formula & space group & case & method & change of net moment [μB] \\
\hline
Cs3CoBr5 & I4/mcm & neutral Cs vacancy, site 8h at 0.16 0.66 0, Cs-rich & r2SCAN+U+rVV10 & 0.9 \\
Ba$_{3}$Cr$_{2}$O$_{8}$ & C2 & neutral vacancy on the Cr sublattice, at the Cr-rich extreme & r2SCAN+U & -6 \\
Ba$_{3}$NiO$_{4}$ & R$\bar{3}$ & neutral vacancy on the Ba sublattice, at the Ba-rich extreme & r2SCAN+U & 2 \\
CrVMoO7 & P-1 & neutral V vacancy, V-rich & r2SCAN+U & 1 \\
wurtzite-derived MgGeN$_{2}$ & - & neutral vacancy on the Ge sublattice, at the Ge-rich extreme & DFT (r2SCAN) & 0.0 \\